First-principles data

Compound, Symmetry, Case, Theory, Result
tetragonal Au2RhLa, I4/mmm, -, PET-OMat-S (machine-learned potential), wavenumber of the lowest-lying optical phonon at the Brillouin zone centre (negative if imaginary) 60.86 1/cm
Ba3MoO6, C2/m, "+2% biaxial strain in the (010) plane, other dimensions held", r2SCAN+D3(BJ), wavenumber of the lowest-lying optical phonon at the Brillouin zone centre (negative if imaginary) 69.17 1/cm; mean electronic dielectric constant ε∞ 4.419; zero-frequency electronic refractive index (directional average) 2.102
trigonal Al6PdLa2, P-3m1, -, PBEsol, wavenumber of the lowest-lying optical phonon at the Brillouin zone centre (negative if imaginary) 77.76 1/cm; ab-plane electron-phonon resistivity at room temperature 56.64 μΩ·cm; 300 K lattice-scattering resistivity along c 87.67 μΩ·cm; total EPC strength λ 0.661; electron mean free path (EMFP) at room temperature 3.198 nm
rhombohedral Al2InSc2N5, R-3m, -2.4% biaxial strain parallel to (0001), PBEsol, wavenumber of the lowest-lying optical phonon at the Brillouin zone centre (negative if imaginary) 103.2 1/cm; orientation-averaged phonon thermal conductivity at room temperature 17.62 W/m·K; phonon thermal conductivity perpendicular to the c-axis at room temperature 21.95 W/m·K; lattice thermal conductivity in the c direction at room temperature 8.963 W/m·K; direction-averaged lattice contribution to the thermal conductivity at room temperature with every element isotopically pure 17.64 W/m·K